Computed values

formula & space group & functional & unit-cell volume [Å³] & number of formula units Z \\
\hline
K$_{3}$H$_{2}$Br & #164 & PBEsol+D3(BJ)-ATM & 149.3 & 1 \\